| Crystal | Symmetry | Theory | Ratio of the lowest phonon gap's upper edge to its lower (1 if there is no gap) by r2SCAN | Zero-point energy by r2SCAN [meV per atom] | Vibrational entropy at 298 K by r2SCAN [J/(mol K)] |
|---|---|---|---|---|---|
| SnHgS<sub>3</sub> | Cmc2<sub>1</sub>, orthorhombic | r2SCAN+rVV10, harmonic | 1.06 | 33.7 | 179.0 |